{"formula": "Sn2CoZr6", "sg": "P-62m", "xc": "r2SCAN", "total spin moment per formula unit [μB]": 0.00}
{"formula": "Os2MgSi2", "sg": "I4/mmm", "xc": "PBE", "magnetic moment [μB/formula unit]": 0.00}
{"formula": "ULi2Br6", "sg": "P-31c", "xc": "rVV10+SOC", "remark": "not the ground state", "magnetic moment per formula unit [μB]": 1.83}
{"formula": "CrRb3F6", "sg": "Fm-3m", "xc": "PBEsol", "total spin moment [μB per formula unit]": 3.0}